Calculated properties

| crystal | symmetry | case | functional | remark | energy gain upon self-trapping [eV] |
|---|---|---|---|---|---|
| CdSiSb₂ | I4̄2d | self-trapped hole (STH) | r2SCAN+rVV10 | no self-trapped carrier was found | 0.00 |
| CuAu-ordered InCuS₂ | P4̄m2 | self-trapped hole (STH) | r2SCAN meta-GGA | no self-trapped carrier was found | 0.00 |